Simulation summary

With r²SCAN, we obtain for La$_{2}$(SeO$_{3}$)$_{2}$(SeO$_{4}$) [C2/c] a total spin moment of 0.00 μB per formula unit.